Simulation summary

zirconium gallium selenide (ZrGaSe) (P4/nmm, tetragonal) was studied in DFT (r2SCAN), where its lowest optical phonon at the zone centre (negative if imaginary) equals 91.96 cm⁻¹.
Within DFT (r2SCAN), SrLaNO (R3m, rhombohedral) is found to have a lowest optical phonon at the zone centre (negative if imaginary) of 87.05 cm⁻¹, a mean lattice thermal conductivity at 300 K of 5.866 W/(m K), a lattice thermal conductivity across the c axis at 300 K of 6.498 W/(m K), a lattice thermal conductivity along the c axis at 300 K of 4.602 W/(m K) and a mean lattice thermal conductivity at 300 K with a single isotope of each element of 5.873 W/(m K).